Computed values

At the DFT-r2SCAN level, fcc titanium shows a cell volume (4 atoms) of 69.32 Å³. According to MACE-MPA-0 (machine-learned potential), Mg3CdSc6Ag2 [#107] has a volume of the conventional unit cell of 527.7 Å³ and a number of formula units Z of 2.